Calculated properties

tetragonal ordered RhGa0.8Al0.2 (#123) was studied in r²SCAN, where its formation energy relative to the convex hull equals 1 meV/atom, its cohesive energy per atom equals 5.03 eV/atom, its D(EF) equals 0.27 per eV per atom, its unrenormalised electronic heat capacity coefficient equals 1.28 mJ/(mol K²) and its density ρ equals 10.11 g/cm3. Within r²SCAN, trigonal PdRhCo (#156) is found to have a formation energy relative to the convex hull of 61 meV/atom, a cohesive energy per atom of 4.72 eV/atom, a D(EF) of 0.69 per eV per atom, an unrenormalised electronic heat capacity coefficient of 4.89 mJ/(mol K²) and a density ρ of 11.04 g/cm3. tetragonal Sn4Au3NiLa2 (#115) was studied in r²SCAN, where its formation energy relative to the convex hull equals 55 meV/atom, its cohesive energy per atom equals 4.20 eV/atom, its D(EF) equals 0.49 per eV per atom, its unrenormalised electronic heat capacity coefficient equals 11.5 mJ/(mol K²), its density ρ equals 9.87 g/cm3 and its formation energy with SOC equals -0.629 eV/atom. monoclinic Ba6ON2F3 (#12) was studied in r²SCAN, where its formation energy relative to the convex hull equals 39 meV/atom, its cohesive energy per atom equals 4.55 eV/atom, its D(EF) equals 0.20 per eV per atom, its unrenormalised electronic heat capacity coefficient equals 5.8 mJ/(mol K²) and its density ρ equals 5.76 g/cm3. Within r²SCAN, Y2ScCu4Ge4 (Immm) is found to have a formation energy relative to the convex hull of 17 meV/atom, a cohesive energy per atom of 4.59 eV/atom, a D(EF) of 0.19 per eV per atom, an unrenormalised electronic heat capacity coefficient of 5.0 mJ/(mol K²) and a density ρ of 6.84 g/cm3. Y6Mg23Bi (Fm-3m) was studied in r²SCAN, where its formation energy relative to the convex hull equals 0.0 meV/atom, its cohesive energy per atom equals 2.37 eV/atom, its D(EF) equals 0.62 per eV per atom, its unrenormalised electronic heat capacity coefficient equals 44.1 mJ/(mol K²), its density ρ equals 2.91 g/cm3 and its formation energy with SOC equals -0.153 eV/atom. monoclinic Zn3Mn4Ti2C3 (#15) was studied in r²SCAN, where its formation energy relative to the convex hull equals 108 meV/atom, its cohesive energy per atom equals 4.42 eV/atom, its D(EF) equals 0.33 per eV per atom, its unrenormalised electronic heat capacity coefficient equals 9.2 mJ/(mol K²) and its density ρ equals 6.31 g/cm3. Within r²SCAN, orthorhombic Au3Ag2Pd (#70) is found to have a formation energy relative to the convex hull of 15 meV/atom, a cohesive energy per atom of 3.44 eV/atom, a D(EF) of 0.26 per eV per atom, an unrenormalised electronic heat capacity coefficient of 3.66 mJ/(mol K²), a density ρ of 14.91 g/cm3 and a formation energy with SOC of -0.094 eV/atom. tetragonal Pt5Rh4Ti4 (#87) was studied in r²SCAN, where its formation energy relative to the convex hull equals 70 meV/atom, its cohesive energy per atom equals 6.13 eV/atom, its D(EF) equals 0.52 per eV per atom, its unrenormalised electronic heat capacity coefficient equals 15.9 mJ/(mol K²), its density ρ equals 13.6 g/cm3 and its formation energy with SOC equals -0.823 eV/atom. Within r²SCAN, orthorhombic Al11Ga3 (#71) is found to have a formation energy relative to the convex hull of 145 meV/atom, a cohesive energy per atom of 3.29 eV/atom, a D(EF) of 0.35 per eV per atom, an unrenormalised electronic heat capacity coefficient of 11.6 mJ/(mol K²) and a density ρ of 3.39 g/cm3. tetragonal Co2DyGe2 (#139) was studied in r²SCAN, where its formation energy relative to the convex hull equals 0.0 meV/atom, its D(EF) equals 0.49 per eV per atom, its unrenormalised electronic heat capacity coefficient equals 5.75 mJ/(mol K²), its density ρ equals 9.01 g/cm3 and its μ_net without 4f moments equals 0.00 μB per formula unit. hexagonal Th7Te12 (#174) was studied in r²SCAN+rVV10, where its formation energy relative to the convex hull equals 0.0 meV/atom, its cohesive energy per atom equals 5.38 eV/atom, its D(EF) equals 0.28 per eV per atom, its unrenormalised electronic heat capacity coefficient equals 12.3 mJ/(mol K²), its density ρ equals 8.86 g/cm3 and its formation energy with SOC equals -1.452 eV/atom. Within r²SCAN, orthorhombic GaRh4As (#26) is found to have a formation energy relative to the convex hull of 60 meV/atom, a cohesive energy per atom of 5.02 eV/atom, a D(EF) of 0.80 per eV per atom, an unrenormalised electronic heat capacity coefficient of 11.34 mJ/(mol K²) and a density ρ of 11.02 g/cm3. Within r²SCAN, La3Ni2Si4 (C2/m) is found to have a formation energy relative to the convex hull of 18 meV/atom, a cohesive energy per atom of 5.24 eV/atom, a D(EF) of 0.58 per eV per atom, an unrenormalised electronic heat capacity coefficient of 12.24 mJ/(mol K²) and a density ρ of 5.67 g/cm3. MnAu3Al2 (Cmmm) was studied in r²SCAN, where its formation energy relative to the convex hull equals 68 meV/atom, its cohesive energy per atom equals 3.77 eV/atom, its D(EF) equals 0.29 per eV per atom, its unrenormalised electronic heat capacity coefficient equals 4.08 mJ/(mol K²), its density ρ equals 12 g/cm3 and its formation energy with SOC equals -0.348 eV/atom. Within r²SCAN, cubic HgNaCs2F6 (#225) is found to have a formation energy relative to the convex hull of 0.0 meV/atom, a cohesive energy per atom of 3.18 eV/atom, a D(EF) of 0.64 per eV per atom, an unrenormalised electronic heat capacity coefficient of 15.0 mJ/(mol K²), a density ρ of 5.55 g/cm3 and a formation energy with SOC of -2.367 eV/atom.